Calculated properties

| formula | symmetry | theory | result |
|---|---|---|---|
| TlAgS | Pnma | r²SCAN+rVV10 | cell volume V 266.4 Å³; number of formula units Z 4 |
| Cl4 Mg1 Na1 Rb1 | I4mm | DFT-PBEsol | cell volume V (14 atoms) 368.7 Å³ |
| Cu2STe | R3m | DFT (LDA) | cell volume V (hexagonal axes) 234.4 Å³; number of formula units Z 3; volume per atom 19.53 Å³ |
| TmFeGa4 | Cmcm | DFT-PBE | cell volume V 410.6 Å³; number of atoms in the cell 24 |
| Mo2 Pt1 Rh1 | P4/mmm | DFT-r2SCAN | cell volume V 59.43 Å³; number of formula units Z 1; volume per atom 14.86 Å³ |
| NaSr3AlSb2Se2 | P2/m | DFT-r2SCAN | cell volume V (Z = 2) 552.1 Å³ |
| Nb2Au | I4/mcm | DFT-PBEsol | cell volume V 215.9 Å³; number of atoms in the cell 12 |
| F1 Mn2 P2 Rb3 | I4/mmm | DFT-r2SCAN | cell volume V 402.9 Å³; number of formula units Z 2; volume per atom 25.18 Å³ |